Computed values

Crystal & Symmetry & Functional & Compression modulus [GPa] & measured \\
\hline
PbGe$_5$ & P3m1, No. 156 & DFT (LDA) & 61 & - \\
Si$_2$Te & Cmcm, No. 63 & r2SCAN+D4 & 35 & - \\
RhKF$_6$ & R-3, No. 148 & DFT (r2SCAN) & 20 & - \\
δ-calcium tellurite & - & r2SCAN+rVV10 & 30 & - \\
B2 NiAl & Pm-3m & DFT (r2SCAN) & 178 & bulk modulus = 166 GPa \\
Al$_4$MgS$_7$ & Pmn2$_1$, No. 31 & DFT (r2SCAN) & 27 & - \\
CdCu$_2$SiS$_2$Te$_2$ & Fmm2, No. 42 & PET-OMAD-S (machine-learned potential) & 64 & - \\
Zn$_2$Au$_4$Dy$_3$ & Amm2, No. 38 & r2SCAN+rVV10 & 106 & - \\
FeLaP & P4/nmm, No. 129 & r2SCAN+rVV10 & 44 & - \\
Hf$_4$C$_2$BiSb & P-6m2, No. 187 & DFT (r2SCAN) & 144 & - \\
Ba3Ag3In8 & Immm & DFT (r2SCAN) & 42 & - \\
Y4CS2 & Cmmm & DFT (r2SCAN) & 82 & - \\
GaCd$_2$LiS$_4$ & I-42m, No. 121 & DFT (r2SCAN) & 52 & - \\
ScTa3Mn8 & Cm & DFT (r2SCAN) & 94 & - \\
SbAsS$_3$ & Pnma, No. 62 & r2SCAN+rVV10 & 27 & - \\
fergusonite terbium orthotantalate & - & DFT (r2SCAN) & 166 & - \\
CuBa$_2$O$_4$ & I4/mmm, No. 139 & DFT (r2SCAN) & 99 & - \\
BaCe2ZnS5 & I4/mcm & DFT (r2SCAN) & 62 & - \\
Pd$_3$WTi$_2$Ge$_3$ & Amm2, No. 38 & DFT-PBEsol & 187 & - \\
In$_2$ZnPt$_2$PdTi$_3$ & Amm2, No. 38 & DFT (r2SCAN) & 148 & - \\
HgSbAs & P3m1, No. 156 & PET-OMAD-S (machine-learned potential) & 36 & - \\
AlV$_4$C$_3$ MAX phase & - & DFT (r2SCAN) & 232 & - \\
LiCuO2 & C2/m & DFT (r2SCAN) & 92 & - \\
MoV$_3$ & P4/mmm, No. 123 & SevenNet-l3i5 (machine-learned potential) & 189 & - \\